DFT results

B2Fe5 (space group Cmmm) / r2SCAN meta-GGA / Fe-projected mean phonon frequency: 241 cm-1 / B-projected mean phonon frequency: 597 cm-1
U2Tc (space group Cmmm), (010) surface / RPBE (remark: on (010), nearest to Tc) / RPBE activation energy for N2 dissociation from the gas phase: 0.14 eV
As3Be2Ge2P (space group C2) / r2SCAN meta-GGA / mean on-site force constant Φii of Be: 135 N/m / mean on-site force constant Φii of Ge: 210 N/m / mean on-site force constant Φii of As: 189 N/m / mean on-site force constant Φii of P: 199 N/m
AuCa2CuN (space group P21/m) / r2SCAN meta-GGA / Cu-site Vzz: -7.68 ×10²¹ V/m² / EFG asymmetry parameter η at the Cu site: 0.54 / modulus of the copper nuclear quadrupole coupling e²Qq/h: 40.9 MHz / highest Cu NQR frequency: 21.4 MHz / N-site Vzz: 2.44 ×10²¹ V/m² / EFG asymmetry parameter η at the N site: 0.30